DFT results

compound & space group & system & experiment & method & remark & result \\
\hline
Rb$_2$CrH$_5$ & P4/mmm & - & - & revM11 & not the ground state & calculated widest gap near the Fermi level 7.905 eV; calculated gap between filled and empty levels 7.905 eV; largest spin moment on one atom 3.091 μB \\
Ag$_2$HgBr$_2$I$_2$ & P2 & neutral native Hg interstitial, 28-atom cell & - & DFT-PBEsol & - & calculated widest gap near the Fermi level 0.804 eV; calculated gap between filled and empty levels 0.689 eV \\
KCaCl$_3$ & Cmcm & Na replacing Ca, 1 in 6 & - & DD-r2SCANH & doubtful: the step to a band edge, which was taken from another method's bands, may not hold here & calculated widest gap near the Fermi level 6.683 eV \\
Na2ZnSn2S6 & Fdd2 & Hg substituting for Na, 1 in 8 & undoped Na2ZnSn2S6 (orthorhombic, Fdd2): band gap 2.71 eV & DD-RSH-CAM & - & calculated widest gap near the Fermi level 1.604 eV; calculated gap between filled and empty levels 1.288 eV; net spin moment of the cell 1 μB; largest spin moment on one atom 0.349 μB \\